Computed values

r2SCAN meta-GGA predicts that BaRu$_4$As$_{12}$ skutterudite has an elastic constant (C11) of 248 GPa, an elastic constant (C12) of 72.3 GPa and an elastic constant (C44) of 78.3 GPa. r2SCAN meta-GGA gives the (12-32) surface of Sr3AgAsO6 (R-3c) (remark: may be polar) a surface energy of 1.0 J/m2. r2SCAN meta-GGA predicts that intermetallic ScAu$_5$Zn$_4$ (P4/mmm) has a wavelength (dip in reflectance) of 490 nm and a reflectance (dip in reflectance) of 57 %. r2SCAN meta-GGA gives Sc2ZrInO (P4/mmm) a permittivity at 633 nm (ε1) of 0.46 and a permittivity at 633 nm (ε2) of 24. r2SCAN meta-GGA predicts that intermetallic ScMgZrRu (P4mm) has a field gradient Vzz (Ru) of 0.88 ×10²¹ V/m², a field gradient's asymmetry (Ru) of 0.00, a quadrupole coupling size (Ru) of 9.75 MHz and a highest NQR line (Ru) of 2.93 MHz. r2SCAN meta-GGA gives the scandium indium antimonide Sc$_5$In$_2$Sb (I4/mcm) a field gradient Vzz (In) of -8.38 ×10²¹ V/m², a field gradient's asymmetry (In) of 0.68, a quadrupole coupling size (In) of 156 MHz, a highest NQR line (In) of 25.1 MHz, a field gradient Vzz (Sb) of -1.26 ×10²¹ V/m² and a field gradient's asymmetry (Sb) of 0.00. HISS+SOC predicts that Y3AsTe2 (P-3m1) (+1.5% biaxial strain in the (0001) plane, other dimensions held) has a density of states within about 0.2 eV of the Fermi level of 0.388 states/eV per atom, an energy relative to the unstrained cell of 6.064 meV/atom and a mean in-plane stress, positive in tension of 2.272 GPa. r2SCAN meta-GGA gives intermetallic V$_6$CrFe$_5$ (Immm) a plasma frequency of 3.51 eV, a rms Fermi velocity of 3.05 ×10⁵ m/s, a resistivity times mean free path of 13.2 ×10⁻¹⁶ Ω m², a lowest plasma frequency of 3.25 eV, a highest plasma frequency of 3.79 eV and a resistivity times mean free path along best axis of 11.5 ×10⁻¹⁶ Ω m². r2SCAN meta-GGA gives intermetallic SrAu$_3$In$_4$ (P4/mmm) a width of hyperbolic range of 0.00 eV and a mean interband ε2 from 800 to 2500 nm of 37. r2SCAN meta-GGA gives intermetallic ZrCoCu (Cmcm) a field gradient Vzz (Zr) of 3.79 ×10²¹ V/m², a field gradient's asymmetry (Zr) of 0.31, a quadrupole coupling size (Zr) of 16.1 MHz, a highest NQR line (Zr) of 4.74 MHz, a field gradient Vzz (Co) of -1.62 ×10²¹ V/m² and a field gradient's asymmetry (Co) of 0.50. r2SCAN+rVV10 gives Fm-3m Au(111) on Fm-3m PoO2(111) a shortest distance across of 2.22 Å and an interface dipole of 0.123 eV. r2SCAN+rVV10 with HSE06 band edges gives cementite-type Cr$_3$C(010) deposited on tetragonal AlGaAs$_2$(100) [zincblende (110)] (remark: this method failed a lab check: a barrier's change between two metals on one substrate) an electron barrier of 0.76 eV and a hole barrier of 0.99 eV. r2SCAN+rVV10 and r2SCAN gives CsErSiS$_4$ (P2$_1$2$_1$2$_1$) a largest longitudinal e of 0.00 C/m², a largest longitudinal d of 0.3 pC/N, a largest shear d of 3.3 pC/N, a size of hydrostatic d of 0.0 pC/N, a largest longitudinal g of 4.0 mV m/N and a largest thickness coupling k2 of 0.0 %. HSE06 hybrid DFT gives PtTe$_2$Se$_2$ (C2/m) a computed band gap of 0.0 eV. r2SCAN meta-GGA gives Ca2AgUS5 (Cmc21) a mean electron effective mass of 14.00 m_e. PBE0 predicts that the Ca–H complex (Ca$_\text{Zr}$–H$_\text{i}$) in monoclinic zirconia has a transition level above valence band (-1/-3) of 4.85 eV. r2SCAN+rVV10 gives the calcium gallium telluride CaGa$_2$Te$_4$ (Cccm) an electron mass (along a) of 0.22 m_e, an electron mass (along c) of 0.24 m_e and an electron mass (along b) of 0.25 m_e. r2SCAN meta-GGA predicts that Ca2LaCo4Ga2 (C2/m) has a magnetisation of 0.32 T and a spin polarisation at Fermi level of 9 %. HSE06 hybrid DFT gives the tin platinum germanide SnPt$_3$Ge$_2$ (P6/mmm) a lowest optical phonon at the zone centre (negative if imaginary) of -27.71 cm⁻¹. r2SCAN meta-GGA gives Sc2Zn3Ge (Pmc21) a volume of 17 Å³/atom. r2SCAN+D3(BJ) gives a neutral Sn vacancy (site 2 of 3) in Sn3GeO8 (Cm) (36-atom cell, from the pure elements) (remark: doubtful: it includes the strain energy of another functional's geometry) a formation energy of 12.1 eV. r2SCAN meta-GGA gives BiB2O4F (P32) a strongest infrared line of 927 cm-1, a strongest infrared line's intensity of 876 km/mol, a total infrared intensity of 7785 km/mol and a highest polar longitudinal frequency of 1164 cm-1. r2SCAN meta-GGA gives Ti4Nb4Ru (Fmmm) a mean Bader charge (Ti) of 0.90 e, a mean Bader charge (Nb) of -0.35 e and a mean Bader charge (Ru) of -2.22 e. r2SCAN+rVV10 gives Fm-3m Al(100) on I41/amd HfSiO4(101), fit 3 a shortest distance across of 1.79 Å and an interface dipole of 1.37 eV. HSE06 hybrid DFT predicts that YB$_6$ (yttrium hexaboride) (Pm$\bar{3}$m) has a density of states within about 0.2 eV of the Fermi level of 0.105 states/eV per atom. r2SCAN meta-GGA predicts that Er$_3$CuGeS$_7$ (P6$_3$) has a bulk over shear modulus of 2.00, a longitudinal sound speed of 4.35 km/s, a transverse sound speed of 2.38 km/s, a mean sound speed of 2.66 km/s, a Debye temperature of 291 K and a minimum lattice thermal conductivity of 0.69 W/(m K). r2SCAN meta-GGA gives intermetallic WPt (Pmma) a superconducting temperature at other mu star (0.10) of 0.28 K and a superconducting temperature at other mu star (0.16) of 0.00 K. r2SCAN+rVV10 predicts that a film of orthorhombic YGe(001) on orthorhombic NiGe(011) has a work of separation of 2.12 J/m², a shortest distance across of 2.40 Å and a contact potential of -1.43 eV. r2SCAN+U predicts that Fe$_2$BP$_3$O$_{12}$ (P6$_3$/m) has a mean phonon frequency (Fe) of 251 cm-1, a mean phonon frequency (B) of 928 cm-1, a mean phonon frequency (P) of 643 cm-1 and a mean phonon frequency (O) of 531 cm-1. r2SCAN + spin-orbit coupling predicts that p-type transport in kyanite (Al$_2$SiO$_5$) has a Seebeck coefficient at 900 K (doping 1e+18 per cm³) of 792 μV/K, a Seebeck coefficient at 900 K (doping 1e+19 per cm³) of 593 μV/K, a Seebeck coefficient at 900 K (doping 1e+20 per cm³) of 395 μV/K and a Seebeck coefficient at 900 K (doping 1e+21 per cm³) of 199 μV/K. HSE06 hybrid DFT gives C2H4BrN3 (P21/c) a computed least direct gap of 5.30 eV and a computed band gap with spin-orbit coupling of 5.20 eV. rVV10 gives NbOClBr$_2$ (C2) (-1.6% [100] uniaxial strain) a lowest optical phonon at the zone centre (negative if imaginary) of 41.22 cm⁻¹.